CsAtF in I4/mmm, #139
functional: r²SCAN shifted to the HSE06 gap + spin-orbit coupling
calculated absorption onset relative to the band gap: 0.52 eV
threshold energy for direct absorption of 10 per micrometer: 3.29 eV
direct optical absorption coefficient α at λ = 589 nm: 0.71 per μm
ideal solar cell efficiency for a 0.5 μm thick absorber with direct absorption only: 18.0 %

rhombohedral InSe, holes
functional: r²SCAN + spin-orbit coupling
remark: The undoped crystal's own electrons and holes change the coefficient by 10 μV/K or more up to 10¹⁸ per cm³ at 900 K, and the second set's often at heavier doping and lower temperature too. Those values hang on the gap, and on giving electrons and holes the same relaxation time. r2SCAN usually makes a gap too narrow. HSE06 gives these bands a gap of 1.13 eV
900 K Seebeck coefficient when doped to 1e+18 carriers per cubic centimeter: 523 μV/K
900 K Seebeck coefficient when doped to 1e+19 carriers per cubic centimeter: 372 μV/K
900 K Seebeck coefficient when doped to 1e+20 carriers per cubic centimeter: 187 μV/K
900 K Seebeck coefficient when doped to 1e+21 carriers per cubic centimeter: 59 μV/K

TiVMo2O6 in R3
functional: r²SCAN+U
mh (∥ ab): 7.2 m₀
mh* along c: 3.2 m₀

C₄H₇CuNO₅ in P2₁/c, #14
functional: r²SCAN+rVV10 and HSE06
ν of the strongest IR band: 3118 cm⁻¹
intensity of the strongest IR band: 2616 km/mol
sum of IR intensities: 9859 km/mol
highest longitudinal-optic (LO) polar mode frequency: 3467 cm⁻¹

Fe-Rh-Ir compound Fe₃Rh₄Ir₂ in C2/m, #12
functional: r2SCAN
highest spin moment in any atom-centred sphere: 3.21 μ_B

Kr in Fm3̄m, #225, at 1.5 GPa
functional: BEEF-vdW
atomic volume: 42 Å^3/atom

Ca-Au-Ga-Al compound CaAu₂GaAl in I4̄m2, #119
functional: HSE06
mean density of states in a window of roughly ±0.2 eV centred on EF: 0.406 states/eV per atom

HT-TiPtGe in Pnma, #62
functional: r²SCAN + spin-orbit coupling
remark: The undoped crystal's own electrons and holes change the coefficient by 10 μV/K or more up to 10²⁰ per cm³ at 300 K, up to 10²¹ at 600 K and up to 10²¹ at 900 K, and the second set's often at heavier doping and lower temperature too. Those values hang on the overlap, and on giving electrons and holes the same relaxation time. HSE06 gives these bands no gap
Seebeck coefficient along c at zero doping and T = 300 K: 26 μV/K
Seebeck coefficient along c at zero doping and T = 600 K: 6 μV/K
Seebeck coefficient along c at zero doping and T = 900 K: -8 μV/K

Al₃P₂As in P2₁, #4, Si at the P position (site 2 of 2), 1 in every 16 substituted
functional: SOGGA11
remark: doubtful
total magnetization of the cell: 0.249 μ_B
largest local magnetic moment (spin contribution): 0.033 μ_B

Sb2OSe2 in C2/m
functional: r²SCAN+rVV10
atomic volume: 24 Å^3/atom

Pd-Pt-Sn compound Pd₂PtSn₂ in Cmc2₁, #36
functional: r2SCAN
average Pd Bader charge: -0.40 e
average Pt Bader charge: -0.81 e
average Sn Bader charge: 0.80 e

Ca-Ni-Rh compound Ca₂Ni₃Rh in R3̄m, #166
functional: r2SCAN
Drude plasma frequency: 3.29 eV
vF,rms: 3.55 ×10⁵ m/s
electrical resistivity times electron MFP: 17.3 ×10⁻¹⁶ Ω m²
minimum plasma frequency: 3.08 eV
maximum plasma frequency: 3.68 eV
electrical resistivity times electron mean free path (ρ·λ) for transport along the best axis: 15.1 ×10⁻¹⁶ Ω m²

niobium chromium germanide NbCrGe in P6̄2m, #189, dilute B at the Ge position
functional: r2SCAN
remark: with a chemical potential of -0.04 eV for the replaced atom
enthalpy of solution from the pure element: -0.39 eV

ScZr2Co2 in P4/mbm
functional: r2SCAN
lightness (L*): 79
redness (a*): 0.00
color parameter b*: -1
colour coordinate C* (CIELAB): 1

Ni-Pt compound NiPt in P2/m, #10
functional: r2SCAN
second-order elastic constant C11: 380 GPa
second-order elastic constant C12: 144 GPa
second-order elastic constant C13: 141 GPa
second-order elastic constant C22: 388 GPa
second-order elastic constant C23: 161 GPa
second-order elastic constant C33: 347 GPa

cubic GaP(110)/cubic BaS(100) interface
functional: r²SCAN+rVV10
work of separation: 0.383 J/m^2
smallest cross-interface atomic separation: 2.35 angstrom
interface dipole Δ: 1.21 eV

gold gallium oxide AuGaO₂ in P6₃/mmc, #194
functional: HSE06
calculated electronic band gap: 1.1 eV

LaYGeSe in R3m, #160
functional: r2SCAN
(ρλ)_ab: 91.27 10⁻¹⁶ Ω m²
ρ × λ parallel to the c axis: 107.6 10⁻¹⁶ Ω m²

La₄As₃F in Cmmm, #65
functional: r²SCAN+rVV10
Vzz(F): 0.55 ×10²¹ V/m²
EFG asymmetry (F): 0.36

V-Mo-Cr compound V₃Mo₂Cr₄ in P3̄m1, #164, (101̄0) surface plane, film 14.4 angstroms in thickness
functional: MACE-MPA-0 (machine-learned potential)
E_surf: 3.1 J/m^2

Rb2SiSe4 in C2/m
functional: r²SCAN+rVV10
enthalpy of formation: -1.0 eV/atom

MgTeO₄ in P2/c, #13, Te self-interstitial
functional: r²SCAN with HSE06 band edges
(+/2+) charge transition level above the VBM: 3.39 eV
(+/2+) charge transition level below the CBM: 0.23 eV
(0/+) charge transition level above the VBM: 3.56 eV
donor ionization energy (0/+): 0.06 eV

La₂TiPdAs₂O₂ in P4̄m2, #115
functional: r²SCAN shifted to the HSE06 gap
n(0): 3.32
electronic part of the relative permittivity (εel): 11.0
589 nm refractive index: 3.00
birefringence Δn at long wavelengths: 0.673
birefringence value (Δn) at λ = 589 nm: 0.185
threshold energy for direct absorption of 1 per micrometer: 0.98 eV

ordered Mg₀.₅Hg₀.₅S in P3m1, #156
functional: PBEsol
remark: without LO-TO splitting
highest-frequency Γ mode without LO–TO splitting: 329 cm⁻¹

C₁₃H₁₄ClN₃O₂ in P2₁, #4
functional: r²SCAN+rVV10 shifted to the HSE06 gap
index of refraction at 589 nm for light polarized 29° from the c-axis: 1.62
589 nm refractive index along an indicatrix axis inclined at 38° to a: 1.84
refractive index along the b axis at 589 nm: 1.89

TbFe(CN)₆·4H₂O in Cmcm, #63
functional: r²SCAN+rVV10
high-frequency edge of the phonon DOS: 3756 cm⁻¹
highest LO phonon frequency at Γ: 3756 cm⁻¹
phonon band center: 879 cm⁻¹
Debye temp. (from avg. phonon frequency): 1685 K
width of the widest forbidden frequency range between phonon bands: 1207 cm⁻¹
zero-point energy: 163.4 meV/atom

Ti8Nb3SbO26 in P2/m
functional: HSE06
calculated electronic band gap: 3.8 eV

Bi₂Se₂S in Pnma, #62, Se-site vacancy, Wyckoff position 4c at (0.22, 0.25, 0.3), growth conditions giving the defect its lowest formation energy
functional: r²SCAN+rVV10 with HSE06 band edges
remark: further charges may be stable
formation energy (charge +2, Fermi level at VBM): -1.30 eV
formation energy (charge 0, Fermi level at VBM): 1.26 eV

Rb₂TeF₆ in I4/m, #87
functional: r2SCAN
splitting of the top two valence bands: 2.92 eV

copper scandium oxide Cu₂ScO₄ in I4₁/a, #88, (211) surface plane, top layer O, then O and ScO, from the bulk band edges
functional: r2SCAN
conduction band minimum below the vacuum level: 5.3 eV

magnesium mercury sulfide MgHg₂S₃ in Imm2, #44, Li at the Mg position, at the allowed chemical potentials that minimize its formation energy
functional: r²SCAN+rVV10 with HSE06 band edges
defect formation energy E^f for a mid-gap Fermi level: 0.30 eV

zeta-Fe2N-type V₂C, T = 600 K
functional: r2SCAN
remark: metallic, and in good metals electrons carry most of the heat; by r2SCAN, their part is 15 W/(m K) at 300 K; the lattice part leaves out scattering by electrons, so may be too high
lattice thermal conductivity κL of an individual 100 nm crystallite along the a axis: 16 W/(m·K)
b-axis lattice thermal conductivity of a single 100 nm grain: 13 W/(m·K)
intragranular κ_lat along the c axis (grain size 100 nm): 18 W/(m·K)